Simulation summary

r²SCAN gives orthorhombic lithium copper vanadate (remark: with a gain too small to trust) a magnitude of the spin-spiral wave vector q of 249 ° per nm, a real-space periodicity of the spiral magnetic order of 14 Å and an angle away from parallel or antiparallel alignment for the spiral's nearest rotating spins of 71 °.